Computed values

Sn2 Y1 Zn1 (space group #123); r2SCAN; zz component of the Sn electric-field-gradient tensor in its principal axis system 19.1 ×10²¹ V/m²; electric field gradient asymmetry η at the tin nucleus 0.45